r2SCAN+rVV10 predicts that AgAu(OH)2 (space group Pnnm, orthorhombic) has a magnetic moment of 0.00 μB per formula unit.

r2SCAN gives M-HoTaO4 (remark: 4f moments left out) a net moment of 0.00 μB/formula unit.

HSE06+D3 gives Zn2GaS3I (space group Pnma, orthorhombic) a total spin moment per formula unit of 0.00 μB.

r2SCAN predicts that cadmium protactinium plutonium oxide (Cd2PaPuO8) (space group Cmmm, orthorhombic) has a total magnetic moment of 0.00 μB per formula unit.

r2SCAN predicts that wolframite-type MnReO4 (space group P2/c) has a net moment per formula unit of 4.00 μB.

HSE06 predicts that Tl2OsCl3Br3 (space group Fmm2, orthorhombic) (remark: another spin order may be lower) has a magnetic moment of 2.00 μB/formula unit.

r2SCAN gives sodium europium iridium hydride (NaEuIrH6) (space group F-43m, cubic) a magnetic moment per formula unit of 7.00 μB.

PBE gives beta-MnO2 (space group P42/mnm) (remark: not the ground state) a net moment of 3.0 μB/formula unit.

r2SCAN+rVV10 gives manganese tantalum selenide (MnTa3Se8) (space group Imm2, orthorhombic) a net magnetic moment of 1.29 μB per formula unit.

r2SCAN gives scandium iridium rhenium oxide (Sc17Ir6ReO36) (space group P1, triclinic) (remark: the magnetic order is undecided) a net moment of 2.00 μB/formula unit.

HSE06 gives OsBi2 (space group Pnnm) a total magnetic moment per formula unit of 0.00 μB.

PBEsol gives Co2Cu5Al intermetallic (space group R-3m, rhombohedral) (remark: another spin order may be lower) a total magnetic moment per formula unit of 3.07 μB.

r2SCAN gives lanthanum osmium germanide (LaOs2Ge2) (space group I4/mmm, tetragonal) a net magnetic moment of 0.00 μB per formula unit.

r2SCAN+rVV10 predicts that rubidium lithium scandium sulfide (Rb2LiSc3S6) (space group R3m, rhombohedral) has a magnetic moment of 0.00 μB/formula unit.

LDA predicts that barium cobalt silicide (BaCo2Si) (space group Pmmn, orthorhombic) (remark: another spin order may be lower) has a total magnetic moment of 1.84 μB/formula unit.

r2SCAN+rVV10 predicts that MnGeTe3 (space group R-3) has a total magnetic moment per formula unit of 4.0 μB.